{"compound": "TiInSeS", "space_group": "R3m", "method": "r2SCAN-L", "unit cell volume (hexagonal axes) [Å³]": 267.0, "number of formula units Z": 3}
{"compound": "aluminum indium gallium arsenide (Al2InGa3As6)", "space_group": "Cm", "method": "DFT (PBEsol)", "unit cell volume [Å³]": 565.6, "number of atoms in the cell": 24}
{"compound": "LuGaNb2O8", "space_group": "Cm", "method": "r2SCAN meta-GGA", "unit cell volume [Å³]": 327.5, "number of atoms in the cell": 24, "volume per atom [Å³]": 13.65}
{"compound": "Sc4CoCu3", "space_group": "P4/mmm", "method": "DFT-LDA", "unit cell volume (Z = 1) [Å³]": 123.2}
{"compound": "intermetallic Sc3Sn", "space_group": "P6_3/mmc", "method": "r2SCAN meta-GGA", "unit cell volume (Z = 2) [Å³]": 182.4}
{"compound": "sodium yttrium sulfide", "space_group": "P-3m1", "method": "r2SCAN meta-GGA", "unit cell volume (4 atoms) [Å³]": 92.33, "volume per atom [Å³]": 23.08}
{"compound": "intermetallic ZrTi2Mo", "space_group": "P4/mmm", "method": "vdW-DF3-opt1", "unit cell volume (4 atoms) [Å³]": 69.82}
{"compound": "MgB2Se4", "space_group": "I4/m", "method": "DFT-LDA", "unit cell volume [Å³]": 267.5, "number of atoms in the cell": 14, "volume per atom [Å³]": 19.10}
{"compound": "BaNF", "space_group": "C2/m", "method": "r2SCAN meta-GGA", "unit cell volume (Z = 4) [Å³]": 228.7}
{"compound": "lanthanum yttrium oxide (LaY3O6)", "space_group": "R-3m", "method": "r2SCAN meta-GGA", "unit cell volume (hexagonal axes) [Å³]": 462.3, "number of atoms in the cell": 30}
{"compound": "intermetallic ZrIrZn", "space_group": "Cmcm", "method": "r2SCAN meta-GGA", "unit cell volume [Å³]": 204.5, "number of atoms in the cell": 12, "volume per atom [Å³]": 17.04}
{"compound": "Pb2Sn2SeS2Te", "space_group": "Amm2", "method": "rVV10", "unit cell volume [Å³]": 461.8, "number of atoms in the cell": 16}
{"compound": "rubidium thallium fluoride (RbTlF2)", "space_group": "R-3m", "method": "r2SCAN meta-GGA", "unit cell volume (hexagonal axes, 12 atoms) [Å³]": 263.8}
{"compound": "Fe5BPb2", "space_group": "I4/mcm", "method": "r2SCAN meta-GGA", "unit cell volume (Z = 4) [Å³]": 487.6}
{"compound": "Ag5Zn", "space_group": "P-6m2", "method": "LAK", "unit cell volume [Å³]": 112.1, "number of atoms in the cell": 6}
{"compound": "Mg3GeO4", "space_group": "Cm", "method": "DFT-LDA", "unit cell volume [Å³]": 168.1, "number of atoms in the cell": 16}
{"compound": "BeCP2", "space_group": "I-42d", "method": "DFT-LDA", "unit cell volume [Å³]": 575.8, "number of formula units Z": 8}
{"compound": "copper tungsten oxide (Cu4WO5)", "space_group": "Cm", "method": "r2SCAN meta-GGA", "unit cell volume [Å³]": 1050, "number of atoms in the cell": 80}
{"compound": "nickel niobium silicide (Ni2NbSi)", "space_group": "Pm", "method": "r2SCAN meta-GGA", "unit cell volume [Å³]": 1007, "number of formula units Z": 20}
{"compound": "CdMgGe2O6", "space_group": "R3", "method": "MACE-MPA-0 (machine-learned potential)", "unit cell volume (hexagonal axes) [Å³]": 327.1, "number of formula units Z": 3, "volume per atom [Å³]": 10.90}
{"compound": "Hf2SSe2Te", "space_group": "Pm", "method": "rev-vdW-DF2", "unit cell volume [Å³]": 155.2, "number of atoms in the cell": 6}
{"compound": "Ca2Rh3Zn", "space_group": "R-3m", "method": "r2SCAN meta-GGA", "unit cell volume (hexagonal axes) [Å³]": 317.3, "number of formula units Z": 3}
{"compound": "TaBe2", "space_group": "Fd-3m", "method": "r2SCAN meta-GGA", "unit cell volume [Å³]": 275.8, "number of atoms in the cell": 24, "volume per atom [Å³]": 11.49}
{"compound": "scandium indium sulfide (Sc2InS)", "space_group": "R-3m", "method": "r2SCAN meta-GGA", "unit cell volume (hexagonal axes, Z = 3) [Å³]": 250.4}